First-principles data

* trigonal YGaTeO6 in No. 163: DFT-r2SCAN electron Fröhlich coupling constant 1.98, polaronic binding energy of a conduction electron 138 meV, electron-polaron mass m_pol 0.72 m0, mean longitudinal optical phonon energy 68 meV
* BaZnB2O5 in C2: DFT-r2SCAN electron Fröhlich coupling constant 2.79, polaronic binding energy of a conduction electron 142 meV, electron-polaron mass m_pol 0.92 m0, mean longitudinal optical phonon energy 49 meV
* WMoO6 in Amm2: DFT-r2SCAN electron Fröhlich coupling constant 1.87, polaronic binding energy of a conduction electron 144 meV, dimensionless Fröhlich hole–phonon coupling constant 3.58, binding energy E_pol of a hole polaron 286 meV, mean longitudinal optical phonon energy 77 meV
* cubic Cs2MgFe(CN)6 in No. 225: DFT-r2SCAN electron Fröhlich coupling constant 9.99, dimensionless Fröhlich hole–phonon coupling constant 13.6, mean longitudinal optical phonon energy 19 meV
* Ruddlesden–Popper Ba3Hf2S7 in No. 139: r²SCAN+rVV10 and r²SCAN electron Fröhlich coupling constant 1.51, polaronic binding energy of a conduction electron 52 meV, electron-polaron mass m_pol 0.45 m0, dimensionless Fröhlich hole–phonon coupling constant 2.45, binding energy E_pol of a hole polaron 85 meV, polaron mass for holes 1.5 m0
* monoclinic NaZnPO4 in No. 14: DFT-r2SCAN electron Fröhlich coupling constant 2.66, polaronic binding energy of a conduction electron 155 meV, electron-polaron mass m_pol 0.85 m0, mean longitudinal optical phonon energy 56 meV
* triclinic HfZr3O8 in No. 2: DFT-r2SCAN electron Fröhlich coupling constant 2.97, polaronic binding energy of a conduction electron 254 meV, electron-polaron mass m_pol 4.2 m0, mean longitudinal optical phonon energy 83 meV
* γ-P3N5 in Imm2: DFT-r2SCAN electron Fröhlich coupling constant 1.05, polaronic binding energy of a conduction electron 128 meV, electron-polaron mass m_pol 1.1 m0, dimensionless Fröhlich hole–phonon coupling constant 1.36, binding energy E_pol of a hole polaron 169 meV, polaron mass for holes 1.6 m0
* tetragonal Cd2SeS in No. 122: r²SCAN+rVV10 and r²SCAN electron Fröhlich coupling constant 0.445, polaronic binding energy of a conduction electron 14 meV, electron-polaron mass m_pol 0.13 m0, dimensionless Fröhlich hole–phonon coupling constant 1.10, binding energy E_pol of a hole polaron 34 meV, mean longitudinal optical phonon energy 31 meV
* CsLiSO4 in P21/c: DFT-r2SCAN electron Fröhlich coupling constant 4.76, polaronic binding energy of a conduction electron 162 meV, electron-polaron mass m_pol 1.8 m0, mean longitudinal optical phonon energy 32 meV
* Ba2SnSe3F2 in Pnma: r²SCAN+rVV10 and r²SCAN electron Fröhlich coupling constant 2.53, mean longitudinal optical phonon energy 28 meV
* triclinic Sr4Zr3TiO12 in No. 2: DFT-r2SCAN electron Fröhlich coupling constant 3.20, polaronic binding energy of a conduction electron 238 meV, mean longitudinal optical phonon energy 72 meV
* cubic CuBC4N4 in No. 215: DFT-r2SCAN electron Fröhlich coupling constant 0.533, polaronic binding energy of a conduction electron 35 meV, dimensionless Fröhlich hole–phonon coupling constant 0.602, binding energy E_pol of a hole polaron 40 meV, mean longitudinal optical phonon energy 66 meV
* triclinic ErMoO4Br in No. 2: DFT-r2SCAN electron Fröhlich coupling constant 4.25, polaronic binding energy of a conduction electron 192 meV, electron-polaron mass m_pol 5.1 m0, mean longitudinal optical phonon energy 42 meV
* Cu2BeGeS4 in I-42m: DFT-r2SCAN electron Fröhlich coupling constant 0.296, polaronic binding energy of a conduction electron 15 meV, electron-polaron mass m_pol 0.46 m0, dimensionless Fröhlich hole–phonon coupling constant 0.379, binding energy E_pol of a hole polaron 19 meV, polaron mass for holes 0.74 m0
* Sr3As4 in Fdd2: r²SCAN+rVV10 and r²SCAN electron Fröhlich coupling constant 0.656, polaronic binding energy of a conduction electron 13 meV, electron-polaron mass m_pol 0.46 m0, dimensionless Fröhlich hole–phonon coupling constant 1.09, binding energy E_pol of a hole polaron 22 meV, polaron mass for holes 1.3 m0